Simulation summary

Within r2SCAN+rVV10, AuBiSb2 (space group C2/m, monoclinic) is found to have a density of states at the Fermi energy including spin-orbit interaction of 0.32 per eV per atom.

Rh2PtB2 (space group Cc, monoclinic) was studied in DFT-r2SCAN, where its density of states at the Fermi energy including spin-orbit interaction equals 0.30 per eV per atom and its SOC-corrected cohesive energy equals 5.91 eV/atom.

Within DFT-r2SCAN, WPt2Au (space group P4/mmm, tetragonal) is found to have a density of states at the Fermi energy including spin-orbit interaction of 0.47 per eV per atom.

Within DFT-r2SCAN, LaRh3Sn2 (space group P6mm, hexagonal) is found to have a density of states at the Fermi energy including spin-orbit interaction of 0.29 per eV per atom.

Within DFT-r2SCAN, Ta4Nb5Rh2 (space group C2/m, monoclinic) is found to have a density of states at the Fermi energy including spin-orbit interaction of 0.60 per eV per atom and a SOC-corrected cohesive energy of 6.81 eV/atom.

Mn2WGa (space group Fm-3m, cubic) was studied in DFT-r2SCAN, where its density of states at the Fermi energy including spin-orbit interaction equals 0.41 per eV per atom.

Within DFT-r2SCAN, Sr6Zn2Bi (space group Immm, orthorhombic) is found to have a density of states at the Fermi energy including spin-orbit interaction of 0.57 per eV per atom.

Within DFT-r2SCAN, CaAlSn (space group Pnma, orthorhombic) is found to have a density of states at the Fermi energy including spin-orbit interaction of 0.39 per eV per atom.

Within DFT-r2SCAN, Pd2Cu9Au (space group P4/mmm, tetragonal) is found to have a density of states at the Fermi energy including spin-orbit interaction of 0.29 per eV per atom.

Within DFT-r2SCAN, Ba2PtZn3 (space group Fmmm, orthorhombic) is found to have a density of states at the Fermi energy including spin-orbit interaction of 0.60 per eV per atom.

Fe3SnV2(PO4)6 (space group P1) was studied in r2SCAN+U, where its density of states at the Fermi energy including spin-orbit interaction equals 0.25 per eV per atom.

Within DFT-r2SCAN, Sc4AsTe3 (space group Cmmm) is found to have a density of states at the Fermi energy including spin-orbit interaction of 0.54 per eV per atom.